Calculated properties

Calculations on tetragonal Zn6Ge5SiAs12 (I-4) with r2SCAN meta-GGA yield a heat of formation of -0.23 eV atom⁻¹. Calculations on diffusion of the La(Hf)-V(Hf) complex in monoclinic HfO2 (-5 charge state) with RPA+ on r²SCAN's orbitals (remark: this method missed its lab check) yield an energy barrier to migration along [0 0 1] of 3.10 eV.